Simulation summary

La8GeSe3S4 in R-3m | r2SCAN+rVV10 | E_hull: 12 meV/atom | cohesive energy (E_coh): 5.88 eV atom⁻¹ | electronic DOS g(EF): 0.46 per eV per atom | γ_bare: 17.4 mJ/(mol K²) | ρ: 5.95 g/cm3
Nb3CoAl2C in Fd-3m | r2SCAN meta-GGA | E_hull: 0.0 meV/atom | cohesive energy (E_coh): 6.13 eV atom⁻¹ | electronic DOS g(EF): 0.50 per eV per atom | γ_bare: 8.19 mJ/(mol K²) | ρ: 6.88 g/cm3